Simulation summary

We ran r2SCAN with HSE06 band edges on a TiCr$_{2}$ contact on Si(111) (remark: this method failed its lab check) and found that its electron barrier is 0.29 eV and its hole barrier is 0.83 eV.

We ran r2SCAN+rVV10 on InSiTe$_{3}$ [#12] (at 300 K) and found that its median speed (heat carriers along the best direction) is 1.8 km/s and its median lifetime (heat carriers along the best direction) is 19 ps.